r2SCAN gives Ra2InRuO6 (Fm-3m) an electron density of states mass of 2.8 m_e, an effective density of conduction states at 300 K of 1.2e+20 per cm³, a distance to the next conduction band of its spin of 0.08 eV, a hole mass of 3.4 m_e, a hole density of states mass of 5.0 m_e and an effective density of valence states at 300 K of 2.8e+20 per cm³.